Simulation summary

r²SCAN run on Ti₂N₂F (space group I4/mmm, No. 139) finished: ħω_p (r²SCAN) = 4.35 eV, ρ(300 K) for 8 nm × 8 nm wire from r2SCAN = 38.8 μΩ-cm, ρph(77 K) from Ziman's formula with r2SCAN = 2.01 μΩ-cm, electron transport lifetime τtr at 300 K (Drude model, r2SCAN) = 6.7 fs, temperature coefficient of resistivity (TCR) due to electron-phonon scattering at 300 K, calculated with r2SCAN = 0.470 % per K, ρ_max/ρ_min over crystal directions in r2SCAN = 2.63
the bands' velocities (r²SCAN, with PBEsol's spin-orbit correction) run on Nb₂ReB₂ (space group P4/mbm, No. 127) finished: ħω_p (r²SCAN) = 4.25 eV